HfZrN (Pm) by PBEsol => unit cell volume 184.5 Å³, number of atoms in the cell 12, volume per atom 15.38 Å³
GeO2 (R32) by MACE-MPA-0 (machine-learned potential) => volume of the unit cell (hexagonal axes, 27 atoms) 529.3 Å³, volume per atom 19.60 Å³
In2PTe (#123) by r2SCAN => volume of the unit cell 102.0 Å³, number of formula units Z 1, volume per atom 25.51 Å³
LaCa5N4 (#12) by r2SCAN => volume of the unit cell (Z = 2) 410.6 Å³
MoTaGe2Si2 (#38) by PET-OMAD-S (machine-learned potential) => conventional cell volume (Z = 2) 175.3 Å³
anti-Th3P4-type Bi3La4 by r2SCAN => conventional cell volume 975.8 Å³, number of formula units Z 4
Ag2SrS2 (#164) by SCAN => cell volume V 110.5 Å³, number of formula units Z 1
Zn4Sb2S (#123) by LDA => cell volume V (Z = 1) 150.3 Å³
Bi4O7 (#2) by r2SCAN+rVV10 => cell volume V 337.9 Å³, number of atoms in the cell 22
NiMn3Ca2As4 (#115) by r2SCAN => volume of the conventional unit cell (Z = 1) 193.6 Å³
CaTe (#194) by PBEsol => unit-cell volume 154.4 Å³, number of formula units Z 2
Mn12Si3Ge (#221) by MACE-MPA-0 (machine-learned potential) => cell volume V 178.2 Å³, number of formula units Z 1, volume per atom 11.14 Å³
TaTiVB3 (#44) by PET-OMat-S (machine-learned potential) => volume of the conventional unit cell (12 atoms) 134.2 Å³
Ti3AlO6 (R3) by MACE-MPA-0 (machine-learned potential) => cell volume V (hexagonal axes, 30 atoms) 304.7 Å³
Ge2BiSbTe5 (R3m) by rev-vdW-DF2 => volume of the conventional unit cell (hexagonal axes, 27 atoms) 845.2 Å³
Rb2ThUO6 (P4/mmm) by r2SCAN => unit cell volume (Z = 1) 175.1 Å³
GaInSe2 (#186) by PET-MAD-S 1.6+D3(BJ) (machine-learned potential) => conventional cell volume (8 atoms) 215.0 Å³
Ta2LaNaO6 (#123) by SevenNet-l3i5 (machine-learned potential) => unit cell volume (Z = 1) 132.1 Å³
RuCs4O4 (#87) by PBEsol (remark: not the ground state) => conventional cell volume (Z = 2) 427.3 Å³, volume per atom 23.74 Å³
BiSbTe3 (#160) by r2SCAN+rVV10 => conventional cell volume (hexagonal axes) 511.5 Å³, number of atoms in the cell 15, volume per atom 34.10 Å³
vacancy-ordered double perovskite SnCs2Cl6 by PBEsol => unit-cell volume (Z = 4) 1107 Å³
PtTe (#63) by r2SCAN => conventional cell volume (Z = 4) 178.7 Å³
NbTaSi2As2 (#99) by r2SCAN => unit cell volume 96.84 Å³, number of formula units Z 1, volume per atom 16.14 Å³
Ca3SiO4Br2 (P-1) by MACE-MPA-0 (machine-learned potential) => conventional cell volume 371.0 Å³, number of atoms in the cell 20